Calculated properties

RPA, on RPBE's structures run on monoclinic ZrNi5B2 [C2/m], (31-1)-oriented surface, sites: 2 finished: RPA adsorption energy of CO = -2.11 eV